Calculated properties

* sodium terbium bismuth sulfide (Na3Tb2BiS6) (space group C2/m): DFT (r2SCAN) field gradient Vzz (Bi) -3.75 ×10²¹ V/m², field gradient's asymmetry (Bi) 0.20, quadrupole coupling size (Bi) 38.2 MHz, highest NQR line (Bi) 6.35 MHz
* YCoRuP2 (space group I-4m2): DFT (r2SCAN) field gradient Vzz (Y) -2.31 ×10²¹ V/m², field gradient's asymmetry (Y) 0.00, field gradient Vzz (Co) -2.70 ×10²¹ V/m², field gradient's asymmetry (Co) 0.00, quadrupole coupling size (Co) 27.4 MHz, highest NQR line (Co) 5.88 MHz
* titanium manganese silicide (Ti3Mn4Si4) (space group Immm): DFT (r2SCAN) field gradient Vzz (Mn) 3.75 ×10²¹ V/m², field gradient's asymmetry (Mn) 0.87, quadrupole coupling size (Mn) 30.0 MHz, highest NQR line (Mn) 8.09 MHz
* barium silver germanide (BaAg2Ge2) (space group I4/mmm): DFT (r2SCAN) field gradient Vzz (Ba) 3.83 ×10²¹ V/m², field gradient's asymmetry (Ba) 0.00, quadrupole coupling size (Ba) 21.8 MHz, highest NQR line (Ba) 10.9 MHz, field gradient Vzz (Ge) 4.16 ×10²¹ V/m², field gradient's asymmetry (Ge) 0.00
* Sc5PTe5 (space group C2/m): r2SCAN+rVV10 field gradient Vzz (P) 2.96 ×10²¹ V/m², field gradient's asymmetry (P) 0.27
* Y4CoRh3 (space group P4/mmm): DFT (r2SCAN) field gradient Vzz (Co) 1.38 ×10²¹ V/m², field gradient's asymmetry (Co) 0.00, quadrupole coupling size (Co) 14.0 MHz, highest NQR line (Co) 3.00 MHz
* Fr4OBr2 (space group I4/mmm): r2SCAN+rVV10 field gradient Vzz (O) 1.61 ×10²¹ V/m², field gradient's asymmetry (O) 0.00, quadrupole coupling size (O) 0.994 MHz, highest NQR line (O) 0.298 MHz, field gradient Vzz (Br) -3.05 ×10²¹ V/m², field gradient's asymmetry (Br) 0.00
* Ca6Sb3P (space group P2_1/c): r2SCAN+rVV10 field gradient Vzz (P) 1.70 ×10²¹ V/m², field gradient's asymmetry (P) 0.98
* Cu3GeSe2S2 (space group C2): DFT (r2SCAN) field gradient Vzz (Ge) -0.34 ×10²¹ V/m², field gradient's asymmetry (Ge) 0.55, quadrupole coupling size (Ge) 1.62 MHz, highest NQR line (Ge) 0.263 MHz, field gradient Vzz (Se) 28.5 ×10²¹ V/m², field gradient's asymmetry (Se) 0.06
* Mg5In4Sn intermetallic (space group P4/mmm): DFT (r2SCAN) field gradient Vzz (Sn) -9.86 ×10²¹ V/m², field gradient's asymmetry (Sn) 0.00
* gold indium antimonide (Au3InSb2) (space group I4/mmm): DFT (r2SCAN) field gradient Vzz (In) 9.29 ×10²¹ V/m², field gradient's asymmetry (In) 0.00, quadrupole coupling size (In) 173 MHz, highest NQR line (In) 28.9 MHz, field gradient Vzz (Sb) -10.3 ×10²¹ V/m², field gradient's asymmetry (Sb) 0.00
* potassium radium niobium oxide (K2RaNb2O7) (space group I4/mmm): DFT (r2SCAN) field gradient Vzz (K) -0.52 ×10²¹ V/m², field gradient's asymmetry (K) 0.00, quadrupole coupling size (K) 0.763 MHz, highest NQR line (K) 0.382 MHz, field gradient Vzz (Ra) 8.10 ×10²¹ V/m², field gradient's asymmetry (Ra) 0.00
* thallium bismuth sulfide (Tl3BiS3) (space group P2_1/m): r2SCAN+rVV10 field gradient Vzz (Bi) -1.89 ×10²¹ V/m², field gradient's asymmetry (Bi) 0.76, quadrupole coupling size (Bi) 19.3 MHz, highest NQR line (Bi) 3.06 MHz
* C20H14F4I2N2O4 (space group P-1): r2SCAN+rVV10 field gradient Vzz (N) -8.78 ×10²¹ V/m², field gradient's asymmetry (N) 0.35, quadrupole coupling size (N) 4.34 MHz, highest NQR line (N) 3.64 MHz, field gradient Vzz (I) 133 ×10²¹ V/m², field gradient's asymmetry (I) 0.07
* silver gold telluride (Ag3AuTe2) (space group Ibam): r2SCAN+rVV10 field gradient Vzz (Te) 26.1 ×10²¹ V/m², field gradient's asymmetry (Te) 0.98
* strontium gold aluminum silicide (Sr2AuAl4Si3) (space group P-4m2): DFT (r2SCAN) field gradient Vzz (Sr) 1.90 ×10²¹ V/m², field gradient's asymmetry (Sr) 0.46, quadrupole coupling size (Sr) 14.0 MHz, highest NQR line (Sr) 2.30 MHz
* rubidium zinc bromide (Rb2ZnBr4) (space group P2_1/c): r2SCAN+rVV10 field gradient Vzz (Zn) -0.92 ×10²¹ V/m², field gradient's asymmetry (Zn) 0.18, quadrupole coupling size (Zn) 2.70 MHz, highest NQR line (Zn) 0.805 MHz
* lanthanum iron copper silicide (LaFeCuSi2) (space group I-4m2): DFT (r2SCAN) field gradient Vzz (La) -1.35 ×10²¹ V/m², field gradient's asymmetry (La) 0.37, quadrupole coupling size (La) 6.75 MHz, highest NQR line (La) 1.43 MHz, field gradient Vzz (Fe) 1.24 ×10²¹ V/m², field gradient's asymmetry (Fe) 0.83
* CrNiRh2 intermetallic (space group I4/mmm): DFT (r2SCAN) field gradient Vzz (Cr) 1.92 ×10²¹ V/m², field gradient's asymmetry (Cr) 0.31, quadrupole coupling size (Cr) 6.97 MHz, highest NQR line (Cr) 3.54 MHz, field gradient Vzz (Ni) 1.76 ×10²¹ V/m², field gradient's asymmetry (Ni) 0.52
* FeCm2SbO7 (space group Imma): r2SCAN+U field gradient Vzz (Fe) -5.64 ×10²¹ V/m², field gradient's asymmetry (Fe) 0.64, field gradient Vzz (Sb) 12.6 ×10²¹ V/m², field gradient's asymmetry (Sb) 0.30, quadrupole coupling size (Sb) 166 MHz, highest NQR line (Sb) 48.9 MHz
* NdAl3(BO3)4 (space group R32): DFT (r2SCAN) field gradient Vzz (Al) 0.38 ×10²¹ V/m², field gradient's asymmetry (Al) 0.50, quadrupole coupling size (Al) 1.34 MHz, highest NQR line (Al) 0.386 MHz
* Ca2FeO4 (space group Cmce): r2SCAN+U field gradient Vzz (Ca) -2.35 ×10²¹ V/m², field gradient's asymmetry (Ca) 0.41, quadrupole coupling size (Ca) 2.32 MHz, highest NQR line (Ca) 0.487 MHz, field gradient Vzz (Fe) -1.53 ×10²¹ V/m², field gradient's asymmetry (Fe) 0.43
* CoF3 (space group P4/mbm): r2SCAN+U field gradient Vzz (Co) 19.3 ×10²¹ V/m², field gradient's asymmetry (Co) 0.29, quadrupole coupling size (Co) 196 MHz, highest NQR line (Co) 41.7 MHz
* C10H12N4O5S2Zn (space group C2/c): r2SCAN+rVV10 field gradient Vzz (Zn) -5.23 ×10²¹ V/m², field gradient's asymmetry (Zn) 0.35, quadrupole coupling size (Zn) 15.4 MHz, highest NQR line (Zn) 4.52 MHz, field gradient Vzz (S) 17.9 ×10²¹ V/m², field gradient's asymmetry (S) 0.83
* Fe3Rh3Pd2 intermetallic (space group Immm): DFT (r2SCAN) field gradient Vzz (Pd) 2.84 ×10²¹ V/m², field gradient's asymmetry (Pd) 0.01, quadrupole coupling size (Pd) 45.2 MHz, highest NQR line (Pd) 13.6 MHz
* Li3RhH6 (space group Pnma): DFT (r2SCAN) field gradient Vzz (Rh) 1.81 ×10²¹ V/m², field gradient's asymmetry (Rh) 0.28
* C12H14Cl2N2Sn (space group P2_1/c): r2SCAN+rVV10 field gradient Vzz (Cl) 10.0 ×10²¹ V/m², field gradient's asymmetry (Cl) 0.24, quadrupole coupling size (Cl) 19.8 MHz, highest NQR line (Cl) 9.99 MHz
* CaRhPdAs2 (space group I-4m2): DFT (r2SCAN) field gradient Vzz (As) 11.6 ×10²¹ V/m², field gradient's asymmetry (As) 0.21, quadrupole coupling size (As) 87.4 MHz, highest NQR line (As) 44.0 MHz
* BaRhAl2 intermetallic (space group Cmcm): DFT (r2SCAN) field gradient Vzz (Ba) -14.3 ×10²¹ V/m², field gradient's asymmetry (Ba) 0.72, quadrupole coupling size (Ba) 81.5 MHz, highest NQR line (Ba) 44.1 MHz, field gradient Vzz (Rh) 8.98 ×10²¹ V/m², field gradient's asymmetry (Rh) 0.06
* CaMg2Pd intermetallic (space group Cmcm): DFT (r2SCAN) field gradient Vzz (Ca) 2.43 ×10²¹ V/m², field gradient's asymmetry (Ca) 0.68, quadrupole coupling size (Ca) 2.40 MHz, highest NQR line (Ca) 0.489 MHz, field gradient Vzz (Mg) 0.85 ×10²¹ V/m², field gradient's asymmetry (Mg) 0.97
* K3Gd(BO3)2 (space group Pnnm): DFT (r2SCAN) field gradient Vzz (Gd) 1.46 ×10²¹ V/m², field gradient's asymmetry (Gd) 0.73, quadrupole coupling size (Gd) 44.9 MHz, highest NQR line (Gd) 24.3 MHz, field gradient Vzz (B) 2.64 ×10²¹ V/m², field gradient's asymmetry (B) 0.00
* barium hafnium selenide (BaHfSe3) (space group C222_1): r2SCAN+rVV10 field gradient Vzz (Ba) 5.29 ×10²¹ V/m², field gradient's asymmetry (Ba) 0.00, quadrupole coupling size (Ba) 30.2 MHz, highest NQR line (Ba) 15.1 MHz, field gradient Vzz (Hf) -13.2 ×10²¹ V/m², field gradient's asymmetry (Hf) 0.03